Calculated properties

1. monoclinic Zn₂MnTa₂O₈ (C2/c, No. 15), (100) facet: HSE06, as a correction to r²SCAN+rVV10 HSE06 depth of the valence band maximum below the vacuum level 5.29 eV, HSE06 electron affinity of the most stable surface 1.33 eV
2. monoclinic W₂Tc₂O₁₃ (C2, No. 5), (001) facet: HSE06, as a correction to r²SCAN+U+rVV10 HSE06 depth of the valence band maximum below the vacuum level 9.25 eV, HSE06 electron affinity of the most stable surface 5.61 eV
3. tetragonal KMgAs (P4/nmm, No. 129), (100) facet, atoms: as cut: HSE06, as a correction to r²SCAN+rVV10 HSE06 depth of the valence band maximum below the vacuum level 4.28 eV, surface electron affinity (EA) from the HSE06 hybrid functional 1.99 eV
4. hexagonal zirconium(II) chloride (P6₃/mmc, No. 194), (0001) facet: HSE06, as a correction to r²SCAN+rVV10 HSE06 depth of the valence band maximum below the vacuum level 4.23 eV, HSE06 electron affinity of the most stable surface 2.91 eV